First-principles data

Crystal  Symmetry  Theory  Result
Ag6ZnO8  Fm-3m  GAM  cell volume 1016 Å³; number of atoms in the cell 60; volume per atom 16.93 Å³
RbSiF5  Pna21  PBE0  unit cell volume 428.4 Å³; number of formula units Z 4; volume per atom 15.30 Å³
TiTe5  Cmcm, orthorhombic  vdW-DF3-opt2  volume of the unit cell 749.0 Å³; number of formula units Z 4
cubic titanium hydride  -  DFT (PBE)  volume of the unit cell 86.31 Å³; number of formula units Z 4
SnO2  P42/nmc  PW91  unit-cell volume (Z = 2) 71.15 Å³
Ti3P-type Nb3Si  -  r2SCAN meta-GGA  unit cell volume 544.5 Å³; number of formula units Z 8; volume per atom 17.02 Å³
PtZnSn8  C222, orthorhombic  DFT (PBE)  cell volume (Z = 2) 511.0 Å³
ScCu2GeP  I4mm, tetragonal  PET-OMat-S (machine-learned potential)  unit cell volume (10 atoms) 150.9 Å³
Nb2GeSTe  P3m1, trigonal  optB88-vdW  conventional cell volume 110.7 Å³; number of atoms in the cell 5; volume per atom 22.13 Å³
TiRuNi2Ge2  P4mm, tetragonal  HSE06 hybrid DFT  unit cell volume 79.75 Å³; number of atoms in the cell 6
ZrNi2Zn3  P6/mmm, hexagonal  DFT (PBEsol)  unit-cell volume (6 atoms) 82.73 Å³
PtCoGeSi  P21/m, monoclinic  DFT (PBE)  volume of the conventional unit cell 114.0 Å³; number of atoms in the cell 8; volume per atom 14.25 Å³